DFT results

Ga4BNP4 (R3m), Pb substituting for Ga (site 4 of 4), 1 in 12 by r2SCAN meta-GGA (remark: doubtful: the moment doesn't fit the electron count, so bands are partly filled on this k-mesh) → total magnetization of the cell 0.826 μ_B, largest atomic spin magnetic moment 0.164 μ_B
TiVS2Te2 (P-6m2), on the lattice of TiMoS2Te2 by HSE06 hybrid DFT → net magnetic moment μ 0.2 μB/atom
film of InSiTe3(0001) on CaO2H2(0001) by r²SCAN+rVV10 → work of separation 0.21 J m-2, minimum distance across the interface d_min 2.60 Å, interfacial dipole 0.20 eV
CrIn2CsF6 (Pnnm, no. 58) by r²SCAN+U → DOS effective mass md* of the conduction band 0.75 mₑ, CB effective density of states at 300 K 1.6e+19 cm^-3, splitting between the lowest CB and the next like-spin CB 0.36 eV, absolute energy difference between the majority- and minority-spin conduction band edges 0.51 eV, hole effective mass mp* 6.0 mₑ, density of states effective mass of holes 5.8 mₑ
C10H8Br2Fe (P21, no. 4) by r²SCAN+rVV10 → elastic stiffness constant C11 18.3 GPa, elastic stiffness constant C12 8.6 GPa, elastic stiffness constant C13 5.0 GPa, elastic stiffness constant C22 19.6 GPa, elastic stiffness constant C23 10.1 GPa, elastic stiffness constant C33 21.3 GPa
Cd3V (Pm-3m, no. 221), on the lattice of NbCd3 by r2SCAN meta-GGA → elastic tensor component C12 67.01 GPa, elastic tensor component C44 42.33 GPa, largest atomic spin magnetic moment 2.694 μ_B, Poisson's ratio νH in the Hill approximation 0.344, polycrystalline P-wave velocity 3.665 km s⁻¹, vt (polycrystal) 1.786 km s⁻¹
Zn2Pu (Fd-3m, no. 227) by DFT-LDA → incompressibility 92 GPa
Mn2TiGa (Fm-3m) by r2SCAN meta-GGA → Mn 3d electron count per atom (filled states) 5.7, occupied Mn 3d band centre relative to EF -2.38 eV, Ti 3d electron count per atom (filled states) 3.1, occupied Ti 3d band centre relative to EF -1.43 eV, Ga 4s electron count per atom (filled states) 1.3, occupied Ga 4s band centre relative to EF -7.33 eV